AsTeCl, two-dimensional crystal; r2SCAN; in-plane ⟨Y_2D⟩: 44.88 N/m